Ru3Rh in Pmm2 was studied in PBEsol, where its mean density of states in a window of roughly ±0.2 eV centred on EF equals 0.870 states/eV per atom, its ⟨vF⟩ equals 5.173 10⁵ m/s, its direction-averaged ωp equals 7.516 eV and its product of resistivity and electron mean free path, averaged over directions equals 5.267 10⁻¹⁶ Ω m². A (110) slab of Y2ZrAs3 in I4/mmm (8.4 Å thick layer) was studied in PBEsol, where its mean density of states in a window of roughly ±0.2 eV centred on EF equals 0.285 states/eV per atom.